[PBEsol] MgIn2Se4 (space group I-42m): mean atomic volume = 28 Å³ per atom
[r2SCAN0] GeSn2Te3 (space group P-3m1): mean atomic volume = 30 Å³ per atom
[r2SCAN+U+rVV10] CuGa(CO3)2 (space group C2): mean atomic volume = 12 Å³ per atom
[r2SCAN] Zn5Se4S (space group R3m): mean atomic volume = 22 Å³ per atom